Computed values

Task: estimate the DFT-r2SCAN result for AgAuSe<sub>2</sub> (space group C2/m).
Answer: elastic constant C<sub>11</sub> 38.8 GPa, elastic constant C<sub>12</sub> 16.8 GPa, elastic constant C<sub>13</sub> 22.4 GPa, elastic constant C<sub>22</sub> 118 GPa, elastic constant C<sub>23</sub> 41.6 GPa and elastic constant C<sub>33</sub> 55.4 GPa

Q: What does DFT-r2SCAN give for YScRu<sub>4</sub> (space group F-43m)?
A: The elastic constant C<sub>11</sub> is 198 GPa, the elastic constant C<sub>12</sub> is 172 GPa and the elastic constant C<sub>44</sub> is 54.3 GPa.

Task: estimate the DFT-r2SCAN result for Ca<sub>2</sub>Ni<sub>3</sub>CuSi<sub>4</sub> (space group P-4m2).
Answer: elastic constant C<sub>11</sub> 203 GPa, elastic constant C<sub>12</sub> 45.8 GPa, elastic constant C<sub>13</sub> 94.4 GPa, elastic constant C<sub>33</sub> 176 GPa, elastic constant C<sub>44</sub> 69.2 GPa and elastic constant C<sub>66</sub> 42.4 GPa

Q: What does DFT-r2SCAN give for Ca<sub>3</sub>In<sub>11</sub> (space group Immm)?
A: The elastic constant C<sub>11</sub> is 51.6 GPa, the elastic constant C<sub>12</sub> is 43.1 GPa, the elastic constant C<sub>13</sub> is 33.9 GPa, the elastic constant C<sub>22</sub> is 55.5 GPa, the elastic constant C<sub>23</sub> is 33.8 GPa and the elastic constant C<sub>33</sub> is 54.6 GPa.

Q: What does DFT-r2SCAN give for CaLaAl<sub>3</sub>O<sub>7</sub> (space group Cmm2)?
A: The elastic constant C<sub>11</sub> is 215 GPa, the elastic constant C<sub>12</sub> is 69.2 GPa, the elastic constant C<sub>13</sub> is 64.1 GPa, the elastic constant C<sub>22</sub> is 247 GPa, the elastic constant C<sub>23</sub> is 79.1 GPa and the elastic constant C<sub>33</sub> is 200 GPa.

Q: What does DFT-r2SCAN give for InAl<sub>2</sub>SnS<sub>6</sub> (space group C2/c)?
A: The elastic constant C<sub>11</sub> is 105 GPa, the elastic constant C<sub>12</sub> is 42.6 GPa, the elastic constant C<sub>13</sub> is 44.7 GPa, the elastic constant C<sub>22</sub> is 90.9 GPa, the elastic constant C<sub>23</sub> is 52.9 GPa and the elastic constant C<sub>33</sub> is 107 GPa.

Q: What does r²SCAN+rVV10 give for Ba3B2Se6 (space group C2/m)?
A: The elastic constant C<sub>46</sub> is -4.5 GPa.

Q: What does r²SCAN+rVV10 give for La<sub>6</sub>GeTe<sub>5</sub> (space group C2/m)?
A: The elastic constant C<sub>11</sub> is 98.6 GPa, the elastic constant C<sub>12</sub> is 31.7 GPa, the elastic constant C<sub>13</sub> is 48.0 GPa, the elastic constant C<sub>22</sub> is 97.8 GPa, the elastic constant C<sub>23</sub> is 47.8 GPa and the elastic constant C<sub>33</sub> is 81.1 GPa.

Q: What does DFT-r2SCAN give for MnCo<sub>4</sub> (space group I4/m) (remark: elastically unstable)?
A: The elastic constant C<sub>11</sub> is 237 GPa, the elastic constant C<sub>12</sub> is 147 GPa, the elastic constant C<sub>13</sub> is 149 GPa, the elastic constant C<sub>33</sub> is 222 GPa, the elastic constant C<sub>44</sub> is 90.8 GPa and the elastic constant C<sub>66</sub> is 83.8 GPa.

Task: estimate the DFT-r2SCAN result for Cd4SiS6 (space group Cc).
Answer: elastic constant C<sub>11</sub> 68.3 GPa, elastic constant C<sub>12</sub> 31.2 GPa, elastic constant C<sub>13</sub> 26.3 GPa, elastic constant C<sub>22</sub> 65.6 GPa, elastic constant C<sub>23</sub> 29.3 GPa and elastic constant C<sub>33</sub> 71.2 GPa

Q: What does DFT-r2SCAN give for CoRhIr<sub>2</sub> (space group C2/m)?
A: The elastic constant C<sub>11</sub> is 576 GPa, the elastic constant C<sub>12</sub> is 135 GPa, the elastic constant C<sub>13</sub> is 173 GPa, the elastic constant C<sub>22</sub> is 600 GPa, the elastic constant C<sub>23</sub> is 188 GPa and the elastic constant C<sub>33</sub> is 535 GPa.

Q: What does DFT-r2SCAN give for MgPdAgAu (space group F-43m) (remark: elastically unstable)?
A: The elastic constant C<sub>11</sub> is 102 GPa, the elastic constant C<sub>12</sub> is 124 GPa and the elastic constant C<sub>44</sub> is 58.2 GPa.